Crystal  Space group  System  Functional  Remark  Result
Cu15Nb2V3S20  P-42m  -  HSE  -  calculated band gap with spin-orbit coupling 2.04 eV
Sn₆Mn₄La  I4̄2m  -  r²SCAN  -  calculated band gap with spin-orbit coupling 0.00 eV
UCaSr₂As₄  P2/m  -  r²SCAN+rVV10  -  calculated band gap with spin-orbit coupling 0.00 eV
Tb₃Li₄SbS₈  R3̄m  -  HSE  4f levels left out  calculated band gap with spin-orbit coupling 2.23 eV
Ca(LuₓAl₁₋ₓ)₂O₄ (x = 0.75)  Pnma  randomly substituted solid solution  HSE  -  calculated band gap with spin-orbit coupling 5.26 eV; calculated gap bowing 1.40 eV; bowing with spin-orbit coupling 1.58 eV
Sn₂Pt₃Pd₂  C2/m  -  r²SCAN  -  calculated band gap with spin-orbit coupling 0.00 eV
Ir₂Sr₂Ge₂B  C2/m  -  r²SCAN  -  calculated band gap with spin-orbit coupling 0.00 eV
Ba6Ca2ZnSe3O18  P-3m1  -  HSE  -  calculated band gap with spin-orbit coupling 2.57 eV; density 6.20 g/cm³; energy above competing phases 47 meV/atom